Simulation summary

compound & symmetry & case & method & result \\
\hline
Cs2RbHgF5 & Pmm2 & - & DFT (PBEsol) & density 5.17 g cm⁻³ \\
MgPo2 & P42/mnm & - & rev-vdW-DF2 & magnetic moment 0.00 μB/atom \\
BeAl2S4 & I-42m & - & r2SCAN meta-GGA & density 2.36 g cm⁻³; formation energy with respect to competing phases -12 meV atom⁻¹; cohesive energy of the solid 4.51 eV atom⁻¹ \\
Ge2Si & Pmn21 & (100) surface, 6.0 Å film, hydrogen-capped & PW91 & surface electron affinity χ 3.15 eV \\